First-principles data

Sn3Pd2RhSc2Y in Amm2 by r²SCAN => D(E_F) 0.35 per eV per atom
FeCuZn4 in Cmmm by r²SCAN => D(E_F) 0.30 per eV per atom
Ta2Nb10InSn3 in Pmmm by r²SCAN => D(E_F) 1.30 per eV per atom
TiMoGa intermetallic in I4/mmm by r²SCAN => D(E_F) 0.52 per eV per atom
titanium nickel oxide (Ti4Ni2O) in Fd-3m by r²SCAN => D(E_F) 0.64 per eV per atom
potassium americium tungsten oxide (KAmW4O12) in P4/mmm by r²SCAN+U => D(E_F) 0.18 per eV per atom
rhodium titanium germanide (Rh2TiGe) in I4/mmm by r²SCAN => D(E_F) 0.28 per eV per atom
La4NTeSe2 in Cmcm by r²SCAN+rVV10 => D(E_F) 0.68 per eV per atom
SrCuIn6 intermetallic in P4/mmm by r²SCAN => D(E_F) 0.24 per eV per atom
Ir3Te2Se4 in C2/m by r²SCAN => D(E_F) 0.25 per eV per atom
Rh3PdPt4 intermetallic in I4/mmm by r²SCAN => D(E_F) 1.44 per eV per atom
Y5AlBi2 intermetallic in Pbam by r²SCAN+rVV10 => D(E_F) 0.54 per eV per atom
Zr3NiRh2Al3 intermetallic in P-62m by r²SCAN => D(E_F) 0.49 per eV per atom
TiIr4Ga3 intermetallic in Pmma by r²SCAN => D(E_F) 0.40 per eV per atom
V5Si3N in P63/mcm by r²SCAN => D(E_F) 0.65 per eV per atom
Sr8Rh3Ag2 in Cmmm by r²SCAN => D(E_F) 0.41 per eV per atom